Computed values

ordered Cs₀.₅Rb₀.₅GaCl₄ (R3̄) was studied in r2SCAN+rVV10, where its CBM effective mass equals 0.61 m₀. Within r2SCAN meta-GGA, CaPtOF₂ (Pmm2) is found to have an E_f of -2.7 eV per atom. BaAg6Se4 (P-6m2) was studied in r2SCAN meta-GGA, where its ε″ (interband, 0.5 eV) equals 5.9, its ε″ (interband, 0.75 eV) equals 5.2, its ε″ (interband, 1 eV) equals 5.4, its ε″ (interband, 1.25 eV) equals 5.4, its ε″ (interband, 1.5 eV) equals 4.6 and its ε″ (interband, 2 eV) equals 4.2. Li₄GeSe₄ (Cmcm) was studied in r2SCAN meta-GGA, where its c-axis hole effective mass equals 1.1 m₀, its hole effective mass along b equals 1.3 m₀ and its a-axis hole effective mass equals 1.4 m₀. Within HSE06 hybrid DFT, Ba₂CmIrO₆ (Fm3̄m) is found to have a calculated energy gap of 0.5 eV. Y₁₀Ge₃As₃ (P6̄2m) was studied in r2SCAN meta-GGA, where its electronic density of states at the Fermi level N(EF) equals 0.57 per eV per atom. Negative charge carriers (e⁻) in gunningite (ZnSO₄·H₂O) was studied in HSE06 + SOC, where its thermopower S with 1e+18 carriers/cm³ at 300 K equals -403 μV/K, its thermopower S with 1e+19 carriers/cm³ at 300 K equals -213 μV/K and its thermopower S with 1e+20 carriers/cm³ at 300 K equals -68 μV/K. SrMoF₅ (C2/c) was studied in r2SCAN+U, where its highest phonon frequency ω_max equals 612 cm-1, its highest zone-centre LO frequency equals 612 cm-1, its average phonon wavenumber equals 243 cm-1, its Debye temperature θD from the average phonon frequency equals 467 K, its largest phonon band gap equals 74 cm-1 and its vibrational zero-point energy equals 45.3 meV atom⁻¹.